First-principles data

ZnAs2 (P21/c); r2SCAN + spin-orbit coupling (remark: The undoped crystal's own electrons and holes change the coefficient by 10 μV/K or more up to 10¹⁸ per cm³ at 600 K and up to 10¹⁹ at 900 K, and the second set's often at heavier doping and lower temperature too. Those values hang on the gap, and on giving electrons and holes the same relaxation time. r2SCAN usually makes a gap too narrow. HSE06 gives these bands a gap of 0.91 eV); undoped conductivity over relaxation time (third, 300 K): 3.3e-05 ×10¹⁸ per Ω m s; undoped conductivity over relaxation time (third, 600 K): 0.011 ×10¹⁸ per Ω m s; undoped conductivity over relaxation time (third, 900 K): 0.088 ×10¹⁸ per Ω m s
(001)-oriented alpha-pentatantalum trisilicide surface, a half-occupied layer of Si termination above 2 Ta; DFT-r2SCAN; work function: 4.3 eV